Calculated properties

SrScBS₄ in P2₁/m; r²SCAN; conventional cell volume 278.9 Å³; number of formula units Z 2
SrPb₃O₄ in I4mm; r²SCAN; conventional cell volume (16 atoms) 327.7 Å³